r2SCAN+U, scaled to measurement predicts that NaLiCaZrF$_{8}$ (C2) has an energy of Mn²⁺'s emission from r2SCAN+U of 2.34 eV.
r2SCAN+U, scaled to measurement predicts that Zn$_{5}$OS$_{4}$ (Cmc2$_{1}$) (ion: Mn2+) has an energy of Mn²⁺'s emission from r2SCAN+U of 2.39 eV.